DFT results

C10H12FeN6O2PdS4 (space group P-1) was studied in r2SCAN+rVV10, where its Cv (T = 50 K) equals 122 J/(mol K), its Cv (T = 100 K) equals 241 J/(mol K), its Cv (T = 200 K) equals 371 J/(mol K), its Cv (T = 298 K) equals 450 J/(mol K), its Cv (T = 600 K) equals 619 J/(mol K) and its Cv (T = 1000 K) equals 734 J/(mol K). Si<sub>2</sub>Te (space group Cmcm) was studied in r2SCAN+rVV10, where its vib. entropy (50 K) equals 14.1 J/(mol K), its vib. entropy (100 K) equals 33.3 J/(mol K), its vib. entropy (200 K) equals 64.8 J/(mol K), its vib. entropy (298 K) equals 88.8 J/(mol K), its vib. entropy (600 K) equals 136.8 J/(mol K) and its vib. entropy (1000 K) equals 174.0 J/(mol K). CaSn<sub>2</sub>O<sub>5</sub> (space group P-1) was studied in r2SCAN meta-GGA, where its Cv (T = 50 K) equals 22.4 J/(mol K), its Cv (T = 100 K) equals 63.2 J/(mol K), its Cv (T = 200 K) equals 121.6 J/(mol K), its Cv (T = 298 K) equals 153.6 J/(mol K), its Cv (T = 600 K) equals 185.6 J/(mol K) and its Cv (T = 1000 K) equals 194.4 J/(mol K). Within PBEsol+DMFT, Ti<sub>4</sub>CN<sub>3</sub> (space group P2/c) is found to have a linear specific heat coefficient γ of 7.320 mJ/(mol K²). SrCu2GaAl2 (space group Cmcm) was studied in r2SCAN meta-GGA, where its formation energy relative to the convex hull equals 65 meV atom⁻¹, its cohesive energy (E<sub>coh</sub>) equals 3.61 eV atom⁻¹, its electronic density of states at the Fermi level N(E<sub>F</sub>) equals 0.17 per eV per atom, its band value of the electronic specific heat coefficient equals 2.46 mJ/(mol K²) and its crystal density equals 5.16 g/cm^3. Within r2SCAN meta-GGA, CaLa<sub>2</sub>Pt (space group Cmcm) is found to have a formation energy relative to the convex hull of 81 meV atom⁻¹, a cohesive energy (E<sub>coh</sub>) of 4.52 eV atom⁻¹, an electronic density of states at the Fermi level N(E<sub>F</sub>) of 0.89 per eV per atom, a band value of the electronic specific heat coefficient of 8.40 mJ/(mol K²), a crystal density of 6.77 g/cm^3 and a spin-orbit-corrected formation energy per atom of -0.604 eV atom⁻¹. Ca2LaBi5 (space group I4/mmm) was studied in r2SCAN+rVV10, where its formation energy relative to the convex hull equals 77 meV atom⁻¹, its cohesive energy (E<sub>coh</sub>) equals 3.40 eV atom⁻¹, its electronic density of states at the Fermi level N(E<sub>F</sub>) equals 0.50 per eV per atom, its band value of the electronic specific heat coefficient equals 9.36 mJ/(mol K²), its crystal density equals 8.53 g/cm^3 and its spin-orbit-corrected formation energy per atom equals -0.719 eV atom⁻¹. Mg<sub>2</sub>Pd<sub>6</sub>B (space group P4/mmm) was studied in r2SCAN meta-GGA, where its formation energy relative to the convex hull equals 68 meV atom⁻¹, its cohesive energy (E<sub>coh</sub>) equals 4.33 eV atom⁻¹, its electronic density of states at the Fermi level N(E<sub>F</sub>) equals 0.30 per eV per atom, its band value of the electronic specific heat coefficient equals 6.48 mJ/(mol K²) and its crystal density equals 8.78 g/cm^3. Within PBEsol+DMFT, Nb<sub>3</sub>Ga<sub>4</sub> (space group Immm) is found to have a linear specific heat coefficient γ of 7.861 mJ/(mol K²). Within PBEsol+DMFT, HfNb<sub>3</sub>N<sub>4</sub> (space group Pmm2) is found to have a linear specific heat coefficient γ of 7.968 mJ/(mol K²). NiCrTe<sub>3</sub> (space group R-3) was studied in r2SCAN meta-GGA, where its formation energy relative to the convex hull equals 92 meV atom⁻¹, its cohesive energy (E<sub>coh</sub>) equals 3.24 eV atom⁻¹, its electronic density of states at the Fermi level N(E<sub>F</sub>) equals 0.33 per eV per atom, its band value of the electronic specific heat coefficient equals 3.90 mJ/(mol K²), its crystal density equals 6.89 g/cm^3 and its spin-orbit-corrected formation energy per atom equals -0.246 eV atom⁻¹. YRh<sub>3</sub>Si<sub>2</sub> (space group Imma) was studied in r2SCAN meta-GGA, where its vib. entropy (50 K) equals 15.0 J/(mol K), its vib. entropy (100 K) equals 52.8 J/(mol K), its vib. entropy (200 K) equals 122.4 J/(mol K), its vib. entropy (298 K) equals 173.4 J/(mol K), its vib. entropy (600 K) equals 271.8 J/(mol K) and its vib. entropy (1000 K) equals 346.8 J/(mol K). Pt<sub>5</sub>As (space group C2/m) was studied in r2SCAN meta-GGA, where its formation energy relative to the convex hull equals 74 meV atom⁻¹, its cohesive energy (E<sub>coh</sub>) equals 5.30 eV atom⁻¹, its electronic density of states at the Fermi level N(E<sub>F</sub>) equals 0.66 per eV per atom, its band value of the electronic specific heat coefficient equals 9.42 mJ/(mol K²), its crystal density equals 18.74 g/cm^3 and its spin-orbit-corrected formation energy per atom equals -0.056 eV atom⁻¹. Within r2SCAN meta-GGA, Co2NiZn (space group P4mm) is found to have a formation energy relative to the convex hull of 88 meV atom⁻¹, a cohesive energy (E<sub>coh</sub>) of 3.93 eV atom⁻¹, an electronic density of states at the Fermi level N(E<sub>F</sub>) of 0.62 per eV per atom, a band value of the electronic specific heat coefficient of 5.80 mJ/(mol K²) and a crystal density of 8.91 g/cm^3. Within PBEsol+DMFT, RhCo<sub>2</sub>Pt<sub>2</sub>Al<sub>5</sub> (space group P4/mmm) is found to have a linear specific heat coefficient γ of 21.23 mJ/(mol K²). Within r2SCAN meta-GGA, MgRh<sub>6</sub>As<sub>4</sub> (space group P-6m2) is found to have a Cv (T = 50 K) of 77 J/(mol K), a Cv (T = 100 K) of 176 J/(mol K), a Cv (T = 200 K) of 242 J/(mol K), a Cv (T = 298 K) of 258 J/(mol K), a Cv (T = 600 K) of 271 J/(mol K) and a Cv (T = 1000 K) of 273 J/(mol K). Within r2SCAN, harmonic, Tb11CdAuGe8Si3O42 (space group P-3m1) (element: Ge) is found to have an edge wavenumber ratio ν<sub>high</sub>/ν<sub>low</sub> for the first gap in the r2SCAN lattice vibration spectrum (1 in the absence of a gap) of 1, a vibrational zero-point energy at the r²SCAN level of 72.1 meV atom⁻¹, a lattice vibrational entropy (r2SCAN, T = 298 K) of 1175 J/(mol K), a germanium phonon band centre ω<sub>av</sub> (r2SCAN) of 274 cm⁻¹, a Ge-sublattice mean force constant at the r2SCAN level of 381 N/m and a one-dimensional root-mean-square displacement of germanium at 0 K from r2SCAN of 0.0319 Å. Ag<sub>2</sub>HgGeTe<sub>3</sub>S (space group Cm) was studied in r2SCAN+rVV10, where its vib. entropy (50 K) equals 92.0 J/(mol K), its vib. entropy (100 K) equals 180.8 J/(mol K), its vib. entropy (200 K) equals 298.4 J/(mol K), its vib. entropy (298 K) equals 373.6 J/(mol K), its vib. entropy (600 K) equals 510.4 J/(mol K) and its vib. entropy (1000 K) equals 612.0 J/(mol K). NiSn2P3 (space group Cm) was studied in PBEsol+DMFT, where its linear specific heat coefficient γ equals 5.046 mJ/(mol K²). Within r2SCAN meta-GGA, Mg<sub>2</sub>PdCu<sub>2</sub> (space group R-3m) is found to have a formation energy relative to the convex hull of 105 meV atom⁻¹, a cohesive energy (E<sub>coh</sub>) of 3.32 eV atom⁻¹, an electronic density of states at the Fermi level N(E<sub>F</sub>) of 0.26 per eV per atom, a band value of the electronic specific heat coefficient of 3.10 mJ/(mol K²) and a crystal density of 6.38 g/cm^3. Within PBEsol+DMFT, the vanadium (001) surface (V) (space group Pm-3n) (6.5-Å-thick slab) is found to have a linear specific heat coefficient γ of 6.170 mJ/(mol K²). Within r2SCAN meta-GGA, Ir<sub>2</sub>O<sub>2</sub>F<sub>3</sub> (space group C2/c) is found to have a formation energy relative to the convex hull of 0.0 meV atom⁻¹, a cohesive energy (E<sub>coh</sub>) of 4.52 eV atom⁻¹, an electronic density of states at the Fermi level N(E<sub>F</sub>) of 0.34 per eV per atom, a band value of the electronic specific heat coefficient of 5.60 mJ/(mol K²), a crystal density of 9.91 g/cm^3 and a spin-orbit-corrected formation energy per atom of -1.323 eV atom⁻¹. CaLaPd<sub>2</sub>Pt<sub>6</sub>B<sub>2</sub> (space group P6/mmm) was studied in r2SCAN meta-GGA, where its formation energy relative to the convex hull equals 33 meV atom⁻¹, its cohesive energy (E<sub>coh</sub>) equals 5.83 eV atom⁻¹, its electronic density of states at the Fermi level N(E<sub>F</sub>) equals 0.32 per eV per atom, its band value of the electronic specific heat coefficient equals 8.9 mJ/(mol K²), its crystal density equals 13.22 g/cm^3 and its spin-orbit-corrected formation energy per atom equals -0.747 eV atom⁻¹. Within PBEsol+DMFT, the titanium arsenide (001) surface (TiAs) (space group P2<sub>1</sub>3) (5.0-Å-thick slab) is found to have a linear specific heat coefficient γ of 3.120 mJ/(mol K²). PdPtAgAl (space group P4mm) was studied in r2SCAN meta-GGA, where its formation energy relative to the convex hull equals 14 meV atom⁻¹, its cohesive energy (E<sub>coh</sub>) equals 4.72 eV atom⁻¹, its electronic density of states at the Fermi level N(E<sub>F</sub>) equals 0.25 per eV per atom, its band value of the electronic specific heat coefficient equals 2.36 mJ/(mol K²), its crystal density equals 11.97 g/cm^3 and its spin-orbit-corrected formation energy per atom equals -0.642 eV atom⁻¹. La<sub>2</sub>Ni<sub>3</sub>IrP<sub>4</sub> (space group P-4m2) was studied in r2SCAN meta-GGA, where its formation energy relative to the convex hull equals 64 meV atom⁻¹, its cohesive energy (E<sub>coh</sub>) equals 5.30 eV atom⁻¹, its electronic density of states at the Fermi level N(E<sub>F</sub>) equals 0.29 per eV per atom, its band value of the electronic specific heat coefficient equals 6.9 mJ/(mol K²), its crystal density equals 8.06 g/cm^3 and its spin-orbit-corrected formation energy per atom equals -1.045 eV atom⁻¹. Sr3AgSn2 (space group Pnma) was studied in r2SCAN meta-GGA, where its formation energy relative to the convex hull equals 37 meV atom⁻¹, its cohesive energy (E<sub>coh</sub>) equals 3.09 eV atom⁻¹, its electronic density of states at the Fermi level N(E<sub>F</sub>) equals 0.76 per eV per atom, its band value of the electronic specific heat coefficient equals 10.74 mJ/(mol K²), its crystal density equals 4.89 g/cm^3 and its spin-orbit-corrected formation energy per atom equals -0.632 eV atom⁻¹. Within PBEsol+DMFT, niobium metal (Nb) (space group Fd-3m) is found to have a linear specific heat coefficient γ of 2.415 mJ/(mol K²). Experiment gives Nb (bcc, Im-3m) a Sommerfeld coefficient of 7.79 mJ/(mol K²). Within r2SCAN meta-GGA, ScTi<sub>3</sub>C<sub>2</sub>S<sub>2</sub> (space group P3m1) is found to have a formation energy relative to the convex hull of 75 meV atom⁻¹, a cohesive energy (E<sub>coh</sub>) of 6.33 eV atom⁻¹, an electronic density of states at the Fermi level N(E<sub>F</sub>) of 0.47 per eV per atom, a band value of the electronic specific heat coefficient of 8.80 mJ/(mol K²) and a crystal density of 4.39 g/cm^3. Within r2SCAN+rVV10, Y<sub>6</sub>Si<sub>2</sub>AsTe<sub>3</sub> (space group C2/m) is found to have a formation energy relative to the convex hull of 0.0 meV atom⁻¹, a cohesive energy (E<sub>coh</sub>) of 5.34 eV atom⁻¹, an electronic density of states at the Fermi level N(E<sub>F</sub>) of 0.20 per eV per atom, a band value of the electronic specific heat coefficient of 5.6 mJ/(mol K²), a crystal density of 5.36 g/cm^3 and a spin-orbit-corrected formation energy per atom of -1.484 eV atom⁻¹. Al<sub>2</sub>Se<sub>2</sub>S (space group Imm2) was studied in r2SCAN+rVV10, where its vib. entropy (50 K) equals 15.0 J/(mol K), its vib. entropy (100 K) equals 46.5 J/(mol K), its vib. entropy (200 K) equals 101.5 J/(mol K), its vib. entropy (298 K) equals 142.5 J/(mol K), its vib. entropy (600 K) equals 223.5 J/(mol K) and its vib. entropy (1000 K) equals 285.5 J/(mol K). Within r2SCAN meta-GGA, Ti<sub>4</sub>GeC<sub>3</sub> (space group P6<sub>3</sub>/mmc) is found to have a Cv (T = 50 K) of 13.6 J/(mol K), a Cv (T = 100 K) of 49.6 J/(mol K), a Cv (T = 200 K) of 111.2 J/(mol K), a Cv (T = 298 K) of 146.4 J/(mol K), a Cv (T = 600 K) of 183.2 J/(mol K) and a Cv (T = 1000 K) of 193.6 J/(mol K).